Simulation summary

formula; symmetry; functional; result
PbSi3C4; Amm2, orthorhombic; PET-MAD-S 1.6 (machine-learned potential); "volume of the conventional unit cell 195.5 Å³; number of formula units Z 2"
ordered Cd0.75Mg0.25Se; R-3m, rhombohedral; r2SCAN; "volume of the conventional unit cell (hexagonal axes) 537.5 Å³; number of atoms in the cell 24; volume per atom 22.40 Å³"